{"formula": "triclinic C14H19N3O3", "sg": "P-1, No. 2", "xc": "r2SCAN+rVV10", "E(VB) − E(VB−1) [eV]": 0.10}